DFT-PBEsol gives Re2S2TeSe (Imm2) a unit cell volume of 473.3 Å³ and a number of formula units Z of 4.
MACE-MPA-0+D3(BJ) (machine-learned potential) gives alpha-PbO2-type SnO2 a unit cell volume of 145.0 Å³ and a number of atoms in the cell of 12.
r²SCANh predicts that ZnMg3Se4 (P-43m, cubic) has a unit cell volume of 202.8 Å³ and a number of formula units Z of 1.
PBE+U gives Pt2Gd3CaSi6 (P6/mmm, hexagonal) a volume of the conventional unit cell of 322.6 Å³, a number of atoms in the cell of 12 and a volume per atom of 26.88 Å³.
DFT-r2SCAN gives delta-MoC a unit cell volume of 82.88 Å³ and a number of atoms in the cell of 8.
r²SCAN-L gives Hf2ZrB6 (P6/mmm, hexagonal) a volume of the conventional unit cell of 90.16 Å³ and a number of formula units Z of 1.
DFT-HSE06 gives LiMnScWO6 (R3) a unit cell volume (hexagonal axes, 30 atoms) of 332.7 Å³.
DFT (LDA) predicts that Ni5GaP (P4/mmm) has a volume of the unit cell of 75.82 Å³ and a number of atoms in the cell of 7.
r²SCAN+D3(BJ) predicts that InSbS (C2/m, monoclinic) has a unit cell volume (Z = 4) of 354.7 Å³.
r²SCAN+rVV10+SOC predicts that IrB (Cmcm, orthorhombic) has a unit cell volume (8 atoms) of 82.05 Å³ and a volume per atom of 10.26 Å³.
rigid-ion Morse (force field) gives SiGe3O8 (Immm, orthorhombic) a unit cell volume of 219.5 Å³ and a number of formula units Z of 2.
r²SCAN+D3(BJ) predicts that NbZrSe4 (P2/m, monoclinic) has a volume of the unit cell (6 atoms) of 140.9 Å³.
DFT-PBEsol gives ordered NiSi0.25Ge0.75 (Cm, monoclinic) a cell volume of 205.5 Å³ and a number of atoms in the cell of 16.
r²SCAN+rVV10 gives Te2S4 (C2/m, monoclinic) a conventional cell volume of 330.7 Å³, a number of atoms in the cell of 12 and a volume per atom of 27.56 Å³.
DFT-r2SCAN gives Na2Mg(SeO4)2·2H2O (P-1, triclinic) a volume of the conventional unit cell (Z = 1) of 205.2 Å³.
PET-OMAD-S (machine-learned potential) predicts that Ga4PSb3 (Cmmm, orthorhombic) has a volume of the conventional unit cell of 343.3 Å³ and a number of formula units Z of 2.
r²SCAN+rVV10 predicts that ZnYPO (R-3m, rhombohedral) has a volume of the conventional unit cell (hexagonal axes, 24 atoms) of 390.2 Å³ and a volume per atom of 16.26 Å³.
MS2 predicts that Mg3CdS3Se (Amm2, orthorhombic) has a cell volume V of 384.2 Å³ and a number of formula units Z of 2.
GFN1-xTB (tight binding) predicts that AgPd8 (C2/m, monoclinic) has a unit cell volume of 290.8 Å³, a number of formula units Z of 2 and a volume per atom of 16.16 Å³.
DFT-PBE gives rock-salt NaCl (Fm-3m, cubic) a unit-cell volume of 183.2 Å³, a number of atoms in the cell of 8 and a volume per atom of 22.89 Å³.
rMS-RPBEl gives HfCrN (P4/nmm) a unit-cell volume (Z = 2) of 70.66 Å³.
DFT-HSE06 predicts that Ga2LaSi2 (P-3m1, trigonal) has a unit cell volume of 108.9 Å³, a number of atoms in the cell of 5 and a volume per atom of 21.78 Å³.
DFT-r2SCAN predicts that Mo4TiMgCs2O16 (P-1, triclinic) has a unit-cell volume (24 atoms) of 451.4 Å³.
Stillinger-Weber (force field) gives Zn3S2Se (I-4m2, tetragonal) a volume of the unit cell (12 atoms) of 250.8 Å³.